DFT results

When Sr2Ni in C2/m is calculated with r²SCAN+rVV10, the single-layer total magnetization is 0.22 μB per formula unit, the layer height h from lowest to highest nucleus is 3.57 angstrom, the d_interlayer (bulk) is 7.15 angstrom and the min. interlayer contact length is 4.26 angstrom.